Calculated properties

r2SCAN+rVV10 gives rhombohedral TlSnBr3 (space group R3c, rhombohedral) (remark: has imaginary modes) a largest imaginary phonon frequency of -9 cm⁻¹ and a highest phonon frequency ω_max of 181 cm⁻¹.
r2SCAN+rVV10 with HSE06 band edges predicts that a Vac_Ga center in chalcopyrite copper gallium telluride (under the most favorable growth conditions for the defect) (remark: further charges may be stable) has a defect formation energy E^f for a mid-gap Fermi level of 0.70 eV.